Computed values

| Formula | Space group | Case | Theory | Result |
|---|---|---|---|---|
| B19 MoRh | - | at a temperature of 600 K | DFT (r2SCAN) | third- to second-order force ratio F3/F2 in percent at classical thermal displacements 19; four-phonon percentage of the total scattering rate of heat-carrying phonons 29; percentage contribution of tunneling to thermal conductivity 1 |
| C18H12FNO3 | P-1 | - | r2SCAN+rVV10 shifted to the HSE06 gap | theoretical onset energy in excess of the band gap Eg 0.82 eV; direct absorption onset at α = 10 μm⁻¹ 3.37 eV; linear absorption coefficient (direct transitions, 589 nm) 0.41 per μm; ideal solar cell efficiency η (thickness L = 0.5 μm, direct absorption) 8.1 % |